LaNi2Si [R-3m]; r2SCAN; isochoric heat capacity (50 K) 28.4 J/(mol K); isochoric heat capacity (100 K) 60.4 J/(mol K); isochoric heat capacity (200 K) 84.8 J/(mol K); isochoric heat capacity (298 K) 92.4 J/(mol K); isochoric heat capacity (600 K) 97.6 J/(mol K); isochoric heat capacity (1000 K) 99.2 J/(mol K)
K$_2$MgH$_4$ [I4/mmm, No. 139]; r2SCAN; isochoric heat capacity (50 K) 23.8 J/(mol K); isochoric heat capacity (100 K) 51.1 J/(mol K); isochoric heat capacity (200 K) 81.2 J/(mol K); isochoric heat capacity (298 K) 105.7 J/(mol K); isochoric heat capacity (600 K) 146.3 J/(mol K); isochoric heat capacity (1000 K) 163.1 J/(mol K)
CaSn [Cmcm]; r2SCAN; isochoric heat capacity (50 K) 20.8 J/(mol K); isochoric heat capacity (100 K) 38.0 J/(mol K); isochoric heat capacity (200 K) 46.4 J/(mol K); isochoric heat capacity (298 K) 48.2 J/(mol K); isochoric heat capacity (600 K) 49.4 J/(mol K); isochoric heat capacity (1000 K) 49.8 J/(mol K)
CaTiTeO$_6$ [P312, No. 149]; r2SCAN; isochoric heat capacity (50 K) 20.7 J/(mol K); isochoric heat capacity (100 K) 61.2 J/(mol K); isochoric heat capacity (200 K) 125.1 J/(mol K); isochoric heat capacity (298 K) 163.8 J/(mol K); isochoric heat capacity (600 K) 205.2 J/(mol K); isochoric heat capacity (1000 K) 216.9 J/(mol K)
Mg5Te4S [P3m1]; r²SCAN+rVV10; isochoric heat capacity (50 K) 84 J/(mol K); isochoric heat capacity (100 K) 152 J/(mol K); isochoric heat capacity (200 K) 214 J/(mol K); isochoric heat capacity (298 K) 232 J/(mol K); isochoric heat capacity (600 K) 245 J/(mol K); isochoric heat capacity (1000 K) 248 J/(mol K)
Ca2 La1 O6 Ru1 [Pc, #7]; r2SCAN; isochoric heat capacity (50 K) 32 J/(mol K); isochoric heat capacity (100 K) 87 J/(mol K); isochoric heat capacity (200 K) 163 J/(mol K); isochoric heat capacity (298 K) 200 J/(mol K); isochoric heat capacity (600 K) 235 J/(mol K); isochoric heat capacity (1000 K) 244 J/(mol K)
Cs$_2$IrTe$_3$O$_{12}$ [C2/m, No. 12]; r2SCAN; isochoric heat capacity (50 K) 76 J/(mol K); isochoric heat capacity (100 K) 158 J/(mol K); isochoric heat capacity (200 K) 275 J/(mol K); isochoric heat capacity (298 K) 344 J/(mol K); isochoric heat capacity (600 K) 416 J/(mol K); isochoric heat capacity (1000 K) 436 J/(mol K)
AsTe [Fm-3m]; r²SCAN+rVV10; isochoric heat capacity (50 K) 27.8 J/(mol K); isochoric heat capacity (100 K) 42.4 J/(mol K); isochoric heat capacity (200 K) 47.8 J/(mol K); isochoric heat capacity (298 K) 49.0 J/(mol K); isochoric heat capacity (600 K) 49.6 J/(mol K); isochoric heat capacity (1000 K) 49.8 J/(mol K)
InSbTe$_3$ [R3m, No. 160]; r²SCAN+rVV10; isochoric heat capacity (50 K) 72.5 J/(mol K); isochoric heat capacity (100 K) 106.0 J/(mol K); isochoric heat capacity (200 K) 119.5 J/(mol K); isochoric heat capacity (298 K) 122.5 J/(mol K); isochoric heat capacity (600 K) 124.0 J/(mol K); isochoric heat capacity (1000 K) 124.5 J/(mol K)
In2CrTe4 [P-3m1]; r²SCAN+rVV10; isochoric heat capacity (50 K) 88.2 J/(mol K); isochoric heat capacity (100 K) 138.6 J/(mol K); isochoric heat capacity (200 K) 163.8 J/(mol K); isochoric heat capacity (298 K) 169.4 J/(mol K); isochoric heat capacity (600 K) 173.6 J/(mol K); isochoric heat capacity (1000 K) 174.3 J/(mol K)
LiTl$_2$CuSe$_4$ [I-4, No. 82]; r²SCAN+rVV10; isochoric heat capacity (50 K) 83.2 J/(mol K); isochoric heat capacity (100 K) 138.4 J/(mol K); isochoric heat capacity (200 K) 177.6 J/(mol K); isochoric heat capacity (298 K) 188.8 J/(mol K); isochoric heat capacity (600 K) 196.8 J/(mol K); isochoric heat capacity (1000 K) 198.4 J/(mol K)
ordered CuSiAs₁.₅P₀.₅ [C2]; r2SCAN; isochoric heat capacity (50 K) 24.0 J/(mol K); isochoric heat capacity (100 K) 51.2 J/(mol K); isochoric heat capacity (200 K) 79.2 J/(mol K); isochoric heat capacity (298 K) 89.2 J/(mol K); isochoric heat capacity (600 K) 96.8 J/(mol K); isochoric heat capacity (1000 K) 98.8 J/(mol K)
6H-Ba₃ErRu₂O₉; r2SCAN; isochoric heat capacity (50 K) 74 J/(mol K); isochoric heat capacity (100 K) 159 J/(mol K); isochoric heat capacity (200 K) 258 J/(mol K); isochoric heat capacity (298 K) 306 J/(mol K); isochoric heat capacity (600 K) 354 J/(mol K); isochoric heat capacity (1000 K) 366 J/(mol K)
Ca$_2$ZnBiSb [Cmc2$_1$, No. 36]; r²SCAN+rVV10; isochoric heat capacity (50 K) 54.5 J/(mol K); isochoric heat capacity (100 K) 94.5 J/(mol K); isochoric heat capacity (200 K) 115.5 J/(mol K); isochoric heat capacity (298 K) 120.5 J/(mol K); isochoric heat capacity (600 K) 123.5 J/(mol K); isochoric heat capacity (1000 K) 124.5 J/(mol K)
ordered In$_{1.5}$Ga$_{0.5}$O$_3$ [Ia-3, No. 206]; r2SCAN; isochoric heat capacity (50 K) 13.5 J/(mol K); isochoric heat capacity (100 K) 39.0 J/(mol K); isochoric heat capacity (200 K) 78.0 J/(mol K); isochoric heat capacity (298 K) 98.0 J/(mol K); isochoric heat capacity (600 K) 117.0 J/(mol K); isochoric heat capacity (1000 K) 121.5 J/(mol K)
AuSe2O5 [C2/c]; r²SCAN+rVV10; isochoric heat capacity (50 K) 40.8 J/(mol K); isochoric heat capacity (100 K) 77.6 J/(mol K); isochoric heat capacity (200 K) 128.0 J/(mol K); isochoric heat capacity (298 K) 155.2 J/(mol K); isochoric heat capacity (600 K) 185.6 J/(mol K); isochoric heat capacity (1000 K) 194.4 J/(mol K)
chalcopyrite Ga$_{0.5}$Al$_{0.5}$As; r2SCAN; isochoric heat capacity (50 K) 11.6 J/(mol K); isochoric heat capacity (100 K) 26.0 J/(mol K); isochoric heat capacity (200 K) 40.4 J/(mol K); isochoric heat capacity (298 K) 45.0 J/(mol K); isochoric heat capacity (600 K) 48.6 J/(mol K); isochoric heat capacity (1000 K) 49.4 J/(mol K)
Y$_2$Pd$_2$O$_7$ [Fd-3m, No. 227]; r2SCAN; isochoric heat capacity (50 K) 22 J/(mol K); isochoric heat capacity (100 K) 74 J/(mol K); isochoric heat capacity (200 K) 157 J/(mol K); isochoric heat capacity (298 K) 206 J/(mol K); isochoric heat capacity (600 K) 253 J/(mol K); isochoric heat capacity (1000 K) 266 J/(mol K)
ordered Hf$_{0.875}$Zr$_{0.125}$O$_2$ [P-1, No. 2]; r2SCAN; isochoric heat capacity (50 K) 7.5 J/(mol K); isochoric heat capacity (100 K) 21.9 J/(mol K); isochoric heat capacity (200 K) 44.1 J/(mol K); isochoric heat capacity (298 K) 56.4 J/(mol K); isochoric heat capacity (600 K) 69.0 J/(mol K); isochoric heat capacity (1000 K) 72.6 J/(mol K)
Hf2ZrNi4As4 [Pm]; r2SCAN; isochoric heat capacity (50 K) 69 J/(mol K); isochoric heat capacity (100 K) 169 J/(mol K); isochoric heat capacity (200 K) 239 J/(mol K); isochoric heat capacity (298 K) 257 J/(mol K); isochoric heat capacity (600 K) 270 J/(mol K); isochoric heat capacity (1000 K) 273 J/(mol K)
ZrTi3N4 [Cmmm]; r2SCAN; isochoric heat capacity (50 K) 11.2 J/(mol K); isochoric heat capacity (100 K) 51.2 J/(mol K); isochoric heat capacity (200 K) 116.0 J/(mol K); isochoric heat capacity (298 K) 151.2 J/(mol K); isochoric heat capacity (600 K) 184.8 J/(mol K); isochoric heat capacity (1000 K) 194.4 J/(mol K)
ordered Sr$_{0.625}$Ca$_{0.375}$Te [R-3m, No. 166]; r²SCAN+rVV10; isochoric heat capacity (50 K) 24.8 J/(mol K); isochoric heat capacity (100 K) 40.4 J/(mol K); isochoric heat capacity (200 K) 47.2 J/(mol K); isochoric heat capacity (298 K) 48.6 J/(mol K); isochoric heat capacity (600 K) 49.6 J/(mol K); isochoric heat capacity (1000 K) 49.8 J/(mol K)
Sc$_2$TiO$_5$ [Cmc2$_1$, No. 36]; r2SCAN; isochoric heat capacity (50 K) 12.0 J/(mol K); isochoric heat capacity (100 K) 48.8 J/(mol K); isochoric heat capacity (200 K) 113.6 J/(mol K); isochoric heat capacity (298 K) 148.0 J/(mol K); isochoric heat capacity (600 K) 183.2 J/(mol K); isochoric heat capacity (1000 K) 193.6 J/(mol K)
manganese distannide (MnSn2) [I4/mcm, No. 140]; r2SCAN; isochoric heat capacity (50 K) 34.8 J/(mol K); isochoric heat capacity (100 K) 58.5 J/(mol K); isochoric heat capacity (200 K) 69.9 J/(mol K); isochoric heat capacity (298 K) 72.6 J/(mol K); isochoric heat capacity (600 K) 74.4 J/(mol K); isochoric heat capacity (1000 K) 74.7 J/(mol K)
BaCaAgBi [F-43m, No. 216]; r²SCAN+rVV10; isochoric heat capacity (50 K) 65.2 J/(mol K); isochoric heat capacity (100 K) 88.0 J/(mol K); isochoric heat capacity (200 K) 96.4 J/(mol K); isochoric heat capacity (298 K) 98.4 J/(mol K); isochoric heat capacity (600 K) 99.6 J/(mol K); isochoric heat capacity (1000 K) 99.6 J/(mol K)
Cs2NaCoF6 [C2/m]; r²SCAN+U; isochoric heat capacity (50 K) 71 J/(mol K); isochoric heat capacity (100 K) 137 J/(mol K); isochoric heat capacity (200 K) 201 J/(mol K); isochoric heat capacity (298 K) 224 J/(mol K); isochoric heat capacity (600 K) 242 J/(mol K); isochoric heat capacity (1000 K) 247 J/(mol K)
Mn(PO4)F [P-1]; r²SCAN+U; isochoric heat capacity (50 K) 9.8 J/(mol K); isochoric heat capacity (100 K) 37.1 J/(mol K); isochoric heat capacity (200 K) 85.4 J/(mol K); isochoric heat capacity (298 K) 114.1 J/(mol K); isochoric heat capacity (600 K) 151.9 J/(mol K); isochoric heat capacity (1000 K) 165.2 J/(mol K)
monoclinic nickel tungsten oxide (NiWO4); r²SCAN+U; isochoric heat capacity (50 K) 13.2 J/(mol K); isochoric heat capacity (100 K) 42.0 J/(mol K); isochoric heat capacity (200 K) 85.2 J/(mol K); isochoric heat capacity (298 K) 109.8 J/(mol K); isochoric heat capacity (600 K) 136.2 J/(mol K); isochoric heat capacity (1000 K) 144.6 J/(mol K); vs experimental value: heat capacity 121.6 J/(mol K) (298 K)
Ba$_5$Sb$_2$O$_2$ [P4/mmm, No. 123]; r²SCAN+rVV10; isochoric heat capacity (50 K) 117.9 J/(mol K); isochoric heat capacity (100 K) 173.7 J/(mol K); isochoric heat capacity (200 K) 207.0 J/(mol K); isochoric heat capacity (298 K) 216.0 J/(mol K); isochoric heat capacity (600 K) 222.3 J/(mol K); isochoric heat capacity (1000 K) 224.1 J/(mol K)
YPt2In [P63/mmc]; r2SCAN; isochoric heat capacity (50 K) 47.6 J/(mol K); isochoric heat capacity (100 K) 79.2 J/(mol K); isochoric heat capacity (200 K) 94.0 J/(mol K); isochoric heat capacity (298 K) 97.2 J/(mol K); isochoric heat capacity (600 K) 99.2 J/(mol K); isochoric heat capacity (1000 K) 99.6 J/(mol K)
lithium tetrabromogallate (LiGaBr4) [P2$_1$/c, No. 14]; r²SCAN+rVV10; isochoric heat capacity (50 K) 69.0 J/(mol K); isochoric heat capacity (100 K) 106.8 J/(mol K); isochoric heat capacity (200 K) 134.4 J/(mol K); isochoric heat capacity (298 K) 142.2 J/(mol K); isochoric heat capacity (600 K) 147.6 J/(mol K); isochoric heat capacity (1000 K) 148.8 J/(mol K)
vanadium(II) sulfide (VS) [P6$_3$/mmc, No. 194]; r2SCAN; isochoric heat capacity (50 K) 5.8 J/(mol K); isochoric heat capacity (100 K) 21.2 J/(mol K); isochoric heat capacity (200 K) 38.4 J/(mol K); isochoric heat capacity (298 K) 44.2 J/(mol K); isochoric heat capacity (600 K) 48.4 J/(mol K); isochoric heat capacity (1000 K) 49.4 J/(mol K)